compound  space group  system  method  remark  result
Ba₂P₂S₆  P2₁/c  substitutional As impurity at the S site (As_{S}), site 4e at 0.31 0.53 0.25, in the growth that favours it most  r²SCAN+rVV10 with HSE06 band edges  -  formation energy with Fermi level at valence band top (charge +3) -0.29 eV; formation energy with Fermi level at valence band top (charge +2) -0.05 eV; formation energy with Fermi level at valence band top (charge +1) 0.34 eV; formation energy with Fermi level at valence band top (charge 0) 1.38 eV; formation energy with Fermi level at valence band top (charge -1) 3.32 eV
Pm-3m Ba3SnO(110) on Fd-3m PrMg2(111)  -  -  r²SCAN+rVV10  -  work of separation 0.77 J/m²; shortest distance across 3.22 Å; contact potential -2.04 eV
Ag₅Rh₂F₁₂  C2/m  -  r²SCAN  -  gap slope with pressure -14.8 meV/GPa; computed gap slope with log volume 0.79 eV; computed least direct gap slope with log volume 0.53 eV; log moment slope with log volume 0.54; hydrostatic bulk modulus 53.5 GPa
HfTiBi  Pnma  -  r²SCAN  -  volume 21.5 Å³ per atom
Rb₄La₃SbS₈  R3̄m  -  r²SCAN+rVV10 shifted to the HSE06 gap  -  refractive index at 589 nm (across c) 2.59; refractive index at 589 nm (along c) 2.34
Ba₃In₂O₆  I4/mmm  In monovacancy (V_{In})  HSE06  -  transition level above valence band (+1/0) 0.84 eV; transition level below conduction band (+1/0) 1.26 eV
Ca2MnZrO6  P21/c  -  r²SCAN+U shifted to the HSE06 gap  -  refractive index at 589 nm (at 7° from c) 2.27; refractive index at 589 nm (nearly perpendicular to the bc plane) 2.28; refractive index at 589 nm (along b) 2.29
C₁₆H₂₄N₂NiO₁₄S₂  P1̄  -  r²SCAN+rVV10  -  magnetisation 0.043 T
AlB₂N₃  Cmc2₁  -  PBEsol  without LO-TO splitting  highest zone-center phonon frequency 1109 cm⁻¹
RbNaGa₂Cl₈  R3̄  -  r²SCAN+rVV10  -  quadrupole coupling size (Na) 0.202 MHz; highest NQR line (Na) 0.101 MHz; field gradient Vzz (Ga) -0.20 ×10²¹ V/m²; field gradient's asymmetry (Ga) 0.00; quadrupole coupling size (Ga) 0.838 MHz; highest NQR line (Ga) 0.419 MHz
TlV₃O₈  P2₁/m  -  G0W0 from r²SCAN  -  computed band gap by G0W0 3.21 eV
Tl₂Ga₂Se₃Te  R3m  -  r²SCAN+D3(BJ)  -  formation energy -0.37 eV per atom
AcAl(PO₄)₂  C2/m  -  r²SCAN  -  volume 12.4 Å³ per atom
SiC  -  V migration by the interstitial mechanism, 3C, charge 0, unpaired electrons: 5  CCSD(T) embedded in RPA+  In r2SCAN, at the highest saddle, a mostly filled level lies 0.13 eV above the host's conduction edge, so with that method's gap the defect may not hold this charge there; If the spin changes on the way, to 3 unpaired electrons, the barrier in r2SCAN could be as low as 2.88 eV; If the spin changes on the way, to 3 unpaired electrons, the barrier in HSE06 could be as low as 2.90 eV; If the spin changes on the way, to 1 unpaired electrons, the barrier in r2SCAN in the smaller cell could be as low as 3.09 eV; this method missed its lab check  migration barrier (in all three dimensions) 3.93 eV
ZrScB4  P6/mmm  -  PET-OMAD-S (machine-learned potential)  -  formation energy -1.01 eV per atom
(001) CsCd₄As₃ surface  P4/mmm  -  r²SCAN  may be polar  surface energy 0.47 J/m²